Computed values

At the r2SCAN+rVV10 level, P63/mmc C(0001) on I4/mmm SnF4(001) shows a closest atomic contact across the interface of 2.94 Å and a potential step due to the interface dipole of -2.97 eV.

According to r2SCAN+rVV10, I4/mmm Sr2TiO4(001) on R-3 Ba2BiSbO6(01-12) has a closest atomic contact across the interface of 2.46 Å.

According to r2SCAN+rVV10, Fm-3m Al (111) on a P3121 Se (10-10) substrate has a closest atomic contact across the interface of 2.31 Å and a potential step due to the interface dipole of -0.783 eV.

According to r2SCAN+rVV10, Fm-3m CoSi2 (111) on an I4/m Ga2Te5 (101) substrate has a closest atomic contact across the interface of 2.37 Å and a potential step due to the interface dipole of 0.75 eV.

At the r2SCAN+rVV10 level, Pm-3m HoTl(110) on Pn-3m Cu2O(110) shows a closest atomic contact across the interface of 2.02 Å.

According to r2SCAN+rVV10, Pm-3m SrTl(110) on F-43m ScPtSb(110) has a closest atomic contact across the interface of 2.88 Å and a potential step due to the interface dipole of -0.98 eV.

At the r2SCAN+rVV10 level, Fm-3m Al (110) on a Cmc21 SrBi2Ta2O9 (100) substrate, coincidence cell 2 shows a closest atomic contact across the interface of 1.77 Å and a potential step due to the interface dipole of -1.10 eV.

According to r2SCAN+rVV10, Pm-3m ZrIr3 (110) on a Pm-3m SrTiO3 (100) substrate, coincidence cell 4 has a closest atomic contact across the interface of 2.04 Å and a potential step due to the interface dipole of 0.410 eV.